Calculated properties

trigonal Cu1 Sb2 Y1 Zn1 [P3m1] by r2SCAN -> total magnetic moment 0.00 μB/formula unit
tetragonal Be3 O4 Zn1 [I-42m] by r2SCAN -> total magnetic moment 0.00 μB/formula unit
Ce2NBi [P4/nmm] by r2SCAN -> total magnetic moment 1.93 μB/formula unit
hexagonal Laves phase YOs2 by r2SCAN+D4 -> total magnetic moment 0.00 μB/formula unit
RuPtO4 [Cmmm] by MS0 (remark: other calculations of this phase find no net moment) -> total magnetic moment 0.98 μB/formula unit
CoFe8Pd3 [P2/m] by PBEsol (remark: another spin order may be lower) -> total magnetic moment 23.75 μB/formula unit
A-type Sm2O3 by HISS (remark: other calculations of this phase find no net moment) -> total magnetic moment 10.0 μB/formula unit
tetragonal Eu1 Ge1 Li2 S4 [I-42m] by rev-vdW-DF2 -> total magnetic moment 6.99 μB/formula unit
cubic Mg3P2 by r2SCAN -> total magnetic moment 0.00 μB/formula unit
monoclinic Cl5 Os1 [C2/m] by r2SCAN+rVV10 -> total magnetic moment 0.00 μB/formula unit
tetragonal Fe9 Pd2 Pt1 [P4/mmm] by rev-vdW-DF2 (remark: another spin order may be lower) -> total magnetic moment 25.00 μB/formula unit
monoclinic Al2 S2 Se1 [C2/m] by HSE06 -> total magnetic moment 0.00 μB/formula unit